DFT results

## bixbyite indium oxide (Ia-3), Mo_i migration, q=+3, unpaired electrons: 3
DFT-HSE06 results
remark: At the lowest form or the saddle a carrier is only weakly bound, and spreads over much of the supercell
energy barrier for three-dimensional migration: 2.22 eV

## zinc-blende boron arsenide, Zr_i migration, q=0
CCSD(T) embedded in RPA+ results
remark: The region's orbitals weren't clearly set apart from the rest in both structures, so the two regions may not be alike; The program warned of embedding_orbital_count_uncertain; this method missed its lab check
migration barrier in all three dimensions: 2.34 eV

## InP (indium phosphide), Cu_i migration, q=+1
DFT-HSE06 results
migration barrier in all three dimensions: 0.71 eV

## CdTe (cadmium telluride), Au_i migration, q=+1
DFT-r2SCAN results
energy barrier for three-dimensional migration: 0.49 eV

## hexagonal lanthanum oxide (P-3m1), Fe_i migration, q=+1, unpaired electrons: 3
DFT-r2SCAN results
ΔEm for migration in the (0 0 1) plane: 0.75 eV
upper-bound migration barrier for 3D percolation: 1.23 eV